Computed values

When SiCl3 (space group C2/m) is calculated with r²SCAN, the Frohlich binding (hole) is 127 meV and the Frohlich binding (electron) is 59 meV.
We ran optB86b-vdW on tetragonal HgF (space group #139) and found that its formation energy is -1.25 eV/atom. As measured, it has a formation enthalpy of -492 kJ/mol for Hg2F2 (tetragonal, 298 K).
When chalcopyrite CdSnAs2 is calculated with PBEsol, the lowest optical phonon at the zone centre (negative if imaginary) is 40.03 cm⁻¹.
We ran PBEsol on tetragonal Rb2GaAlO4 (space group #82) (remark: without LO-TO splitting) and found that its highest zone-center phonon is 815 cm-1.
When hexagonal Hf2ScN (space group #194) (uniaxial strain ε = +1.2% along [11-20]) is calculated with PET-OMAD-S (machine-learned potential), the volume is 17.3 Å³/atom.
We ran r2SCAN+rVV10 on monoclinic Ag2HgSiTe3Se (space group #8) and found that its volume is 29.3 Å³/atom.
When a (1 0 0) slab of orthorhombic TaPt2 (space group #63) is calculated with r²SCAN, the work function is 5.40 eV.
When CaAu2Sn (space group Fm-3m) is calculated with r²SCAN, the bulk modulus is 73 GPa.